## trigonal ordered MoTe₀.₅Se₁.₅ in P3m1, #156
strained cells' levels (r2SCAN, without spin-orbit coupling) results
deformation potential E_def of the valence band: 3.5 eV

## orthorhombic Cu₂SiS₃ in Cmc2₁, #36
strained cells' levels (r2SCAN, without spin-orbit coupling) results
deformation potential E_def of the valence band: 1.8 eV